With PBE+D3, we obtain for CsLaP₄O₁₂ [P2₁] a theoretical smallest direct gap of 5.29 eV.

Calculations on Sc₃NiAl₃Ge₂ [P6̄2m] with DFT (r2SCAN) yield a mean Sc Bader volume of 11.5 Å^3, a mean Ni Bader volume of 26.5 Å^3, a mean Al Bader volume of 10.9 Å^3 and a mean Ge Bader volume of 29.0 Å^3.

With DFT (r2SCAN), we obtain for Mg₃CuGa₂Al₃ [P6̄2m] a ρ of 3.802 g/cm3, a mean NN distance of 2.614 Å, a lattice constant a of 6.768 Å and a mean bond length between the Cu site and its 9 nearest neighbours of 2.594 Å.

With DFT (r2SCAN), we obtain for strontium polonide (SrPo) [Fm3̄m] (temperature: 300) a κL along the highest-κ direction at 300 K (r2SCAN, BTE) of 6.29 W m-1 K-1, a direction-averaged phonon thermal conductivity of the isotopically pure crystal at 300 K from the Boltzmann transport equation with r2SCAN of 6.29 W m-1 K-1, a four-phonon scattering rate of heat-carrying phonons normalized to their total rate at 300 K (Boltzmann equation, r2SCAN functional) of 15.0 %, a phonon mean free path at 50% cumulative lattice thermal conductivity at 300 K (BTE, r2SCAN) of 31.3 nm, a κph,a (300 K, r2SCAN BTE) of 6.29 W m-1 K-1 and a b-axis κl at T = 300 K obtained by solving the BTE with the r²SCAN functional of 6.29 W m-1 K-1.

With DFT (r2SCAN), we obtain for SrAgO₂ [P4/mmm] a 11 component of the elastic stiffness tensor in Voigt notation of 277 GPa, a 12 component of the elastic stiffness tensor in Voigt notation of 114 GPa, a 13 component of the elastic stiffness tensor in Voigt notation of 28.5 GPa, a 33 component of the elastic stiffness tensor in Voigt notation of 141 GPa, a 44 component of the elastic stiffness tensor in Voigt notation of 27.3 GPa and a 66 component of the elastic stiffness tensor in Voigt notation of 77.0 GPa.

In the lab, unstrained SiC (4H, P63mc) shows a band gap of 3.23 eV (indirect). With DD-r2SCANH, we obtain for 4H-SiC [P63mc] (+3% shear strain between [1-100] and [11-20]) a theoretical Eg of 3.19 eV.

With r2SCAN+rVV10, we obtain for P-6m2 NbN(10-10) on Fd-3m C(100) a minimum distance across the interface d_min of 1.47 Å.

With r2SCAN with HSE06 band edges, we obtain for a substitutional Li impurity at the Mg site (Li_Mg) in Ba₂MgB₆O₁₂ [R3̄] (in the growth limit that most favours this defect) (remark: further charges may be stable) a defect formation energy at mid-gap of 0.83 eV.

Calculations on Ti₃SiO [Cmcm] with DFT (r2SCAN) yield a ħω_p,a of 3.2 eV, a plasma frequency along the b axis of 2.2 eV and a plasma frequency ωp along c of 3.6 eV.

Calculations on SnGe₃S₈ [C2] with DFT (r2SCAN) yield a ⟨ε∞⟩ of 5.254 and a static refractive index n(0) averaged over directions of 2.292.

Calculations on Rb₂YGaSi₄O₁₂ [C2/c] with hybrid DFT (HSE06) yield a theoretical Eg of 6.00 eV.

With Eliashberg theory (on r2SCAN's linear response, with PBEsol's spin-orbit correction), we obtain for WH₂ [P6₃mc] (spin-orbit: if heavy) an isotropic Eliashberg Tc (r2SCAN, SOC-corrected where applicable) of 2.0 K, an anisotropic Eliashberg Tc (r2SCAN, with any spin-orbit correction) of 1.9 K, an electron-phonon interaction constant λ of 0.53, a logarithmic average phonon frequency ω_log of 18.7 meV, a Sommerfeld coefficient γ (r2SCAN, SOC-corrected where applicable) of 2.46 mJ/(mol K²) and a defect-free London length λL calculated with r2SCAN, including the spin-orbit correction if any of 37 nm.